Calculated properties

vdW-DF-C09 gives ZrSeTe (P1) a density of states within about 0.4 eV of the Fermi level of 0.223 states/eV per atom. HSE06+SOC predicts that monoclinic Bi3InSn2Se8 (C2/m) has a undoped Seebeck coefficient (best conducting, 300 K) of -165 μV/K, a undoped Seebeck coefficient (best conducting, 600 K) of -116 μV/K, a undoped Seebeck coefficient (best conducting, 900 K) of -94 μV/K, a undoped Seebeck coefficient (second, 300 K) of -172 μV/K, a undoped Seebeck coefficient (second, 600 K) of -131 μV/K and a undoped Seebeck coefficient (second, 900 K) of -105 μV/K.